DFT results

Within r²SCAN+rVV10 shifted to the HSE06 gap, Ge2P2S6 in Pc, no. 7 is found to have a refractive index at 589 nm (at 52° from c) of 2.72, a refractive index at 589 nm (along b) of 2.75 and a refractive index at 589 nm (at 19° from a) of 2.88.

B2Pb2S5 in P41212, no. 92 was studied in r²SCAN shifted to the HSE06 gap+SOC, where its refractive index at 589 nm (across c) equals 3.36 and its refractive index at 589 nm (along c) equals 3.19.